{"compound": "CaLu2Pd3", "space_group": "P4/mmm, tetragonal", "method": "DFT (r2SCAN)", "unit cell volume (Z = 1) [Å³]": 123.9}
{"compound": "PbCdNiF6", "space_group": "P-31c, trigonal", "method": "r²SCAN+U", "unit cell volume (Z = 2) [Å³]": 277.6}
{"compound": "Hf4Cr5Mn3", "space_group": "P63/mmc, hexagonal", "method": "DFT (PBE)", "cell volume (24 atoms) [Å³]": 349.4}
{"compound": "MgSc2O4", "space_group": "P-1, triclinic", "method": "r²SCAN+U", "conventional cell volume [Å³]": 236.2, "number of formula units Z": 3}
{"compound": "Ca2ScTaO6", "space_group": "P4/mmm, tetragonal", "method": "DFT (PBEsol)", "cell volume (10 atoms) [Å³]": 127.6}
{"compound": "AgHfPO5", "space_group": "C2/c, monoclinic", "method": "HISS", "unit-cell volume (Z = 4) [Å³]": 420.5}
{"compound": "BaSrMgS2I2", "space_group": "I4mm, tetragonal", "method": "hybrid DFT (HSE06)", "unit cell volume (14 atoms) [Å³]": 431.5}
{"compound": "fcc gold", "method": "PET-OMAD-S (machine-learned potential)", "unit cell volume (4 atoms) [Å³]": 67.75, "volume per atom [Å³]": 16.94}
{"compound": "SrGe2Br6", "space_group": "C2/m, monoclinic", "method": "r²SCAN+rVV10", "unit-cell volume (Z = 2) [Å³]": 570.7, "volume per atom [Å³]": 31.70}
{"compound": "Mg2PBr", "space_group": "Pna21, orthorhombic", "method": "r²SCAN+rVV10", "volume of the conventional unit cell (Z = 4) [Å³]": 426.2}
{"compound": "Mn2CrS3", "space_group": "C2/c, monoclinic", "method": "DFT (r2SCAN)", "volume of the conventional unit cell [Å³]": 401.8, "number of atoms in the cell": 24}
{"compound": "Sr2Cu2ZnO2S2", "space_group": "I4/mmm, tetragonal", "method": "MACE-MPA-0 (machine-learned potential)", "conventional cell volume [Å³]": 294.4, "number of atoms in the cell": 18}
{"compound": "Sc2ReSi2", "space_group": "C2/m, monoclinic", "method": "DFT (r2SCAN)", "conventional cell volume [Å³]": 351.6, "number of atoms in the cell": 20, "volume per atom [Å³]": 17.58}
{"compound": "RaPuF6", "space_group": "R-3m", "method": "DFT (r2SCAN)", "cell volume V (hexagonal axes) [Å³]": 679.4, "number of formula units Z": 3, "volume per atom [Å³]": 28.31}
{"compound": "Y2PdPtAu2Ag2", "space_group": "C222, orthorhombic", "method": "hybrid DFT (HSE06)", "cell volume V (16 atoms) [Å³]": 300.5}
{"compound": "BaCu2Se2", "space_group": "I4/mmm, tetragonal", "method": "hybrid DFT (HSE06)", "cell volume V [Å³]": 217.9, "number of atoms in the cell": 10}
{"compound": "CaMn2O8", "space_group": "P-3m1, trigonal", "method": "PET-OMat-S+D3(BJ) (machine-learned potential)", "conventional cell volume [Å³]": 163.4, "number of atoms in the cell": 11, "volume per atom [Å³]": 14.86}
{"compound": "TlAlF6", "space_group": "R-3, rhombohedral", "method": "DFT (PBEsol)", "cell volume V (hexagonal axes, 24 atoms) [Å³]": 310.8}
{"compound": "Sr2ZrTiO6", "space_group": "I4/m, tetragonal", "method": "rigid-ion Morse (force field)", "volume of the unit cell [Å³]": 262.0, "number of formula units Z": 2, "volume per atom [Å³]": 13.10}
{"compound": "Nb2V3Al", "space_group": "P63/mmc, hexagonal", "method": "DFT (r2SCAN)", "cell volume V (Z = 2) [Å³]": 182.1}
{"compound": "Zr3Ru2OsB3", "space_group": "P2/m, monoclinic", "method": "DFT (r2SCAN)", "cell volume [Å³]": 239.6, "number of atoms in the cell": 18, "volume per atom [Å³]": 13.31}
{"compound": "Cs2SnBr3I3", "space_group": "Fmm2, orthorhombic", "method": "DFT (PBE)", "unit-cell volume (36 atoms) [Å³]": 1601}
{"compound": "Ba2Pd4AuP3", "space_group": "P-4m2, tetragonal", "method": "optPBE-vdW", "unit cell volume (Z = 1) [Å³]": 206.6, "volume per atom [Å³]": 20.66}
{"compound": "RbPbLu4Te4", "space_group": "R-3m, rhombohedral", "method": "DFT (r2SCAN)", "unit cell volume (hexagonal axes, Z = 3) [Å³]": 947.4}